Computed values

Formula & Symmetry & System & Theory & Remark & Result \\
\hline
CsNaCeSe$_3$ & P2$_1$/m & - & DFT-r2SCAN & - & r2SCAN gap without the coupling 1.09 eV \\
Sc$_2$Au$_4$ZnGa & R$\bar{3}$m & - & DFT-r2SCAN & - & nearest neighbours (Au–Zn) 2.79 Å; nearest neighbours (Sc–Au) 2.81 Å; nearest neighbours (Au–Ga) 2.85 Å \\
YTiIr$_2$ & Fm$\bar{3}$m & - & DFT-r2SCAN & - & nearest neighbours (Ti–Ir) 2.83 Å; nearest neighbours (Y–Ir) 2.83 Å \\
CuReO$_4$ (copper(I) perrhenate) & I4$_1$cd & - & r2SCAN with spin–orbit coupling & - & valence spin splitting 12 meV; valence spin splitting coefficient α 0.07 eV Å; conduction spin splitting 0.00 meV \\
Ba$_2$OBr$_2$ & Ibam & at 300 K & r2SCAN+rVV10 & - & lattice thermal conductivity (a) 1.0 W/(m K); lattice thermal conductivity (b) 0.75 W/(m K); lattice thermal conductivity (c) 1.7 W/(m K) \\
Pt$_5$CuZn$_6$ & Cmmm & - & DFT-r2SCAN & - & interband ε2 (3 eV) 9.2; interband ε2 (5 eV) 6.7 \\
Mg3Cd2O5 & C2/m & - & DFT-PBEsol & - & lowest optical phonon at the zone centre (negative if imaginary) 117.2 cm⁻¹; mean lattice thermal conductivity at 300 K 5.581 W/(m K); mean lattice thermal conductivity at 300 K with a single isotope of each element 5.644 W/(m K) \\
NbW2Mo4 & C2/m & - & DFT-r2SCAN & - & volume 16.1 Å³ per atom \\
La$_3$AgSiSe$_7$ & P6$_3$ & $\mathrm{v_{Se}}$ defect, site 6c at 0.11 0.59 0.72 & DD-RSH-CAM & further charges may be stable & transition level above valence band (+2/0) 1.39 eV; transition level below conduction band (+2/0) 1.13 eV \\
Zn$_2$Si$_2$AsP$_3$ & C2 & - & DFT-r2SCAN & - & elastic constant (C11) 165 GPa; elastic constant (C12) 63.5 GPa; elastic constant (C13) 41.1 GPa; elastic constant (C22) 142 GPa; elastic constant (C23) 60.9 GPa; elastic constant (C33) 165 GPa \\
TaTe & Pnma & no spin & r2SCAN+rVV10 & - & density 11.79 g/cm³; cohesive energy 5.54 eV/atom; states at Fermi level 0.30 per eV per atom \\
Rb$_2$Ag$_2$TiSe$_4$ & C222 & - & DFT-PBEsol & - & elastic Debye temperature 178.0 K \\
P3$_2$21 SiO$_2$(01$\bar{1}$1)/I$\bar{4}$2d ZnSnAs$_2$(110) stack & - & - & r2SCAN+rVV10 with HSE06 band edges & - & valence offset (film less substrate) -3.63 eV; conduction offset (film less substrate) 3.59 eV \\
Ti$_2$VCu & P4/mmm & - & DFT-r2SCAN & - & magnetisation 0.18 T; spin polarisation at Fermi level -20 % \\
WOF$_3$ & P2$_1$2$_1$2$_1$ & - & r2SCAN+U & - & vibrational free energy (50 K) 61 meV/atom; vibrational free energy (100 K) 58 meV/atom; vibrational free energy (200 K) 47 meV/atom; vibrational free energy (298 K) 27 meV/atom; vibrational free energy (600 K) -71 meV/atom; vibrational free energy (1000 K) -257 meV/atom \\
As$_8$Te$_9$ & R$\bar{3}$m & holes & HSE06 with spin–orbit coupling & - & Seebeck coefficient at 300 K (doping 1e+18 per cm³) -67 μV/K; Seebeck coefficient at 300 K (doping 1e+19 per cm³) -50 μV/K; Seebeck coefficient at 300 K (doping 1e+20 per cm³) 73 μV/K; Seebeck coefficient at 300 K (doping 1e+21 per cm³) 40 μV/K \\
Cs$_2$AcLaSe$_4$ & P2/m & - & SCAN+rVV10 & - & calculated smallest direct gap 2.567 eV \\
RhGe2 & I4/mcm & - & DFT-r2SCAN & - & calculated band gap 0.00 eV \\
Rh2PtIn & I-4m2 & - & DFT-r2SCAN & - & magnetisation 0.23 T; spin polarisation at Fermi level 43 % \\
CaIrB & Cmce & - & DFT-r2SCAN & - & unscreened plasma energy of free electrons 2.99 eV; least unscreened plasma energy over polarisations 1.42 eV; lowest plasmon 13.18 eV; sunlight absorbed by an opaque piece 49 %; daylight through a 10 nm film 35 %; width of hyperbolic range 0.00 eV \\
Ag$_5$AtF$_4$ & C2/m & - & DFT-r2SCAN & - & interband ε2 (0.5 eV) 1.9; interband ε2 (0.75 eV) 1.2; interband ε2 (1 eV) 1.1; interband ε2 (1.25 eV) 1.5; interband ε2 (1.5 eV) 1.4; interband ε2 (2 eV) 1.8 \\
CsRbMnCl$_4$ & P2$_1$/m & - & r2SCAN+U+rVV10 & - & quadrupole coupling size (Rb) 12.0 MHz; highest NQR line (Rb) 6.43 MHz; field gradient Vzz (Mn) 1.65 ×10²¹ V/m²; field gradient's asymmetry (Mn) 0.74; quadrupole coupling size (Mn) 13.2 MHz; highest NQR line (Mn) 3.64 MHz \\
CaLa$_2$Y$_3$Te$_6$ & C2/m & - & r2SCAN+rVV10 & - & electrons per atom (filled shells, La 5d) 2.3; electrons per atom (filled shells, La 4f) 0.2; band centre from the Fermi level (filled shells, La 4f) -1.98 eV; electrons per atom (filled shells, Y 4d) 2.2; electrons per atom (filled shells, Te 5s) 1.6; band centre from the Fermi level (filled shells, Te 5s) -12.61 eV \\
Fm$\bar{3}$m ScAs(100)/I4/mmm TiH$_2$(101) junction & - & - & r2SCAN+rVV10 & - & work of separation 1.30 J/m²; shortest distance across 2.09 Å; contact potential 0.22 eV \\